{"formula": "TiMnCo", "sg": "Cmcm", "xc": "r2SCAN meta-GGA", "density ρ [g/cc]": 6.61, "signed distance to the hull of all other phases (positive above) [meV atom⁻¹]": 46, "cohesion energy [eV atom⁻¹]": 4.47, "N(EF) [per eV per atom]": 0.63}